Calculated properties

mBEEF gives triclinic Br3Cl3GeRbSc (P1, #1) a unit-cell volume of 303.5 Å³ and a number of formula units Z of 1.

Stillinger-Weber (force field) gives monoclinic Cd2Hg2Se5Zn (Cm, #8) a unit-cell volume (20 atoms) of 536.1 Å³.

r²SCAN+rVV10 predicts that orthorhombic Au2CsLiTe2 (Cccm, #66) has a unit-cell volume of 749.5 Å³ and a number of formula units Z of 4.

PBE+D3(BJ) gives trigonal SSe7V2W2 (P3m1, #156) a unit-cell volume (12 atoms) of 230.4 Å³ and a volume per atom of 19.20 Å³.

r²SCAN predicts that hexagonal HHfIn (P-6m2, #187) has a unit-cell volume (3 atoms) of 47.25 Å³.

r²SCAN predicts that hexagonal CaNi2Zn9 (P6/mmm, #191) has a unit-cell volume of 180.4 Å³ and a number of formula units Z of 1.

r²SCAN+rVV10 gives Sc2Pd5Bi3 (C2/c) a unit-cell volume of 786.0 Å³ and a number of atoms in the cell of 40.

PET-OMAD-S (machine-learned potential) predicts that trigonal CMoN2Nb2 (P3m1, #156) has a unit-cell volume (6 atoms) of 63.13 Å³.

r²SCAN predicts that trigonal As2O6Sr (P-31m, #162) has a unit-cell volume (9 atoms) of 112.5 Å³ and a volume per atom of 12.50 Å³.

MACE-MPA-0 (machine-learned potential) predicts that tetragonal HfS2 (P42/nmc, #137) has a unit-cell volume of 123.5 Å³ and a number of atoms in the cell of 6.

r²SCAN+D3(BJ) predicts that MgSnS3 (R-3) has a unit-cell volume (hexagonal axes, 30 atoms) of 620.7 Å³.

HSE06 gives monoclinic In3NPSb (Cm, #8) a unit-cell volume of 296.3 Å³ and a number of formula units Z of 2.

PBE+D3(BJ) predicts that rhombohedral Pt3Se5Te (R3, #146) has a unit-cell volume (hexagonal axes) of 554.8 Å³, a number of formula units Z of 3 and a volume per atom of 20.55 Å³.

PBEsol predicts that orthorhombic Li2SSe2Sn (Imm2, #44) has a unit-cell volume of 285.5 Å³, a number of atoms in the cell of 12 and a volume per atom of 23.79 Å³.

r²SCAN+rVV10 predicts that monoclinic F3Nb2O2 (C2/c, #15) has a unit-cell volume of 355.9 Å³ and a number of atoms in the cell of 28.

PBEsol predicts that tetragonal FePt2Zn (P4/mmm, #123) has a unit-cell volume (Z = 1) of 54.86 Å³.

r²SCAN gives tetragonal Ag4BiNi4 (I4/mmm, #139) a unit-cell volume (Z = 2) of 279.2 Å³.

PBEsol predicts that tetragonal NiSi (I41/amd, #141) has a unit-cell volume of 88.20 Å³ and a number of formula units Z of 4.

PBE+U predicts that Ca2LuNi3O7 (Pmmm) has a unit-cell volume (Z = 1) of 158.6 Å³.

r²SCAN predicts that rhombohedral EuNaS2 (R-3m, #166) has a unit-cell volume (hexagonal axes, 12 atoms) of 285.7 Å³ and a volume per atom of 23.81 Å³.

r²SCAN gives tetragonal F5HKP (P4/nmm, #129) a unit-cell volume of 238.7 Å³ and a number of formula units Z of 2.

r²SCAN predicts that chalcopyrite P2SiZn (I-42d, #122) has a unit-cell volume of 302.6 Å³ and a number of formula units Z of 4.

PET-OMat-S (machine-learned potential) gives orthorhombic Al3CeCu (Fmm2, #42) a unit-cell volume (20 atoms) of 378.2 Å³.

r²SCAN gives NbNi4Cu (F-43m) a unit-cell volume (Z = 4) of 283.0 Å³.